DFT results

At the DD-RSH-CAM level, substitutional Pb on the Bi site (Pb<sub>Bi</sub>) in Bi<sub>14</sub>O<sub>16</sub>(SeO<sub>4</sub>)<sub>5</sub> [C2] (site 4c at 0.24 0 0.82) shows a (2+/3+) CTL above the VBM of 0.84 eV, a (2+/3+) CTL below the CBM of 3.90 eV, a (1-/2+) CTL above the VBM of 1.72 eV and a (1-/2+) CTL below the CBM of 3.02 eV. According to HSE06 hybrid DFT, Mg on La's site in La2ScAlO6 [P21/c] has a (1-/1+) CTL above the VBM of 0.84 eV and a (1-/1+) CTL below the CBM of 5.07 eV. At the HSE06 hybrid DFT level, the Be-F pair (Be<sub>Ga</sub>–F<sub>O</sub>) in monoclinic Ga<sub>2</sub>O<sub>3</sub> shows a (0/1+) CTL above the VBM of 0.46 eV and a (0/1+) CTL below the CBM of 3.72 eV. According to r2SCAN+rVV10 with HSE06 band edges, substitutional Li on the Zn site (Li<sub>Zn</sub>) in Cd<sub>2</sub>ZnTe<sub>2</sub>Se [Cmc2<sub>1</sub>] has a (1-/0) CTL above the VBM of 0.06 eV and a (1-/0) CTL below the CBM of 1.69 eV. According to r2SCAN with HSE06 band edges, an O monovacancy (V<sub>O</sub>) in double perovskite Sr<sub>2</sub>DyNbO<sub>6</sub> (site 4e at 0.18 0.02 0.27) (remark: further charges may be stable; 4f levels left out) has a (1+/2+) CTL above the VBM of 3.54 eV, a (1+/2+) CTL below the CBM of 1.33 eV, a (0/1+) CTL above the VBM of 4.37 eV and a (0/1+) CTL below the CBM of 0.50 eV. At the r2SCAN with HSE06 band edges level, a B monovacancy (V<sub>B</sub>) in dolomite-type MgSn(BO<sub>3</sub>)<sub>2</sub> shows a (2-/1-) CTL above the VBM of 3.70 eV, a (2-/1-) CTL below the CBM of 2.14 eV, a (3-/2-) CTL above the VBM of 4.45 eV and a (3-/2-) CTL below the CBM of 1.39 eV. According to r2SCAN+rVV10 with HSE06 band edges, substitutional N on the S site (N<sub>S</sub>) in PdGeS<sub>3</sub> [C2/m] (site 4i at 0.13 0 0.97) has a (1-/0) CTL above the VBM of 0.94 eV and a (1-/0) CTL below the CBM of 1.28 eV. According to HSE06 hybrid DFT, F vacancy in NaAgZnF4 [Imma] (site 8i at 0.23 0.25 0.04) has a (1-/1+) CTL above the VBM of 3.19 eV and a (1-/1+) CTL below the CBM of 0.59 eV. At the HSE06 hybrid DFT level, substitutional F on the O site (F<sub>O</sub>) in Na<sub>4</sub>Pt<sub>3</sub>TiO<sub>8</sub> [C2/m] (site 8j at 0.04 0.26 0.32) shows a (0/1+) CTL above the VBM of 1.14 eV, a (0/1+) CTL below the CBM of 1.02 eV, a (1-/0) CTL above the VBM of 1.23 eV and a (1-/0) CTL below the CBM of 0.94 eV. At the HSE06 hybrid DFT level, substitutional N on the O site (N<sub>O</sub>) in CaY<sub>2</sub>O<sub>4</sub> [Cmcm] (site 4a at 0 0 0) shows a (0/1+) CTL above the VBM of 0.82 eV, a (0/1+) CTL below the CBM of 3.90 eV, a (1-/0) CTL above the VBM of 2.02 eV and a (1-/0) CTL below the CBM of 2.70 eV. At the HSE06 hybrid DFT level, Bi vacancy in Bi2MgO4 [C2/m] shows a (2+/3+) CTL above the VBM of 0.36 eV, a (2+/3+) CTL below the CBM of 2.87 eV, a (1+/2+) CTL above the VBM of 0.60 eV, a (1+/2+) CTL below the CBM of 2.63 eV, a (0/1+) CTL above the VBM of 1.02 eV and a (0/1+) CTL below the CBM of 2.20 eV. At the HSE06 hybrid DFT level, substitutional I on the Te site (I<sub>Te</sub>) in ordered Sr<sub>0.25</sub>Ca<sub>0.75</sub>Te [Cmmm] (site 4i at 0 0.25 0) shows a (0/1+) CTL above the VBM of 2.27 eV and a (0/1+) CTL below the CBM of 0.04 eV.